Computed values

Li2SiO3 in Cmc21 / DFT (r2SCAN) / zero-field quadrupolar resonance frequency ν$_{NQR}$ for Li-7 0.092 MHz / ⁷Li QCC 0.176 MHz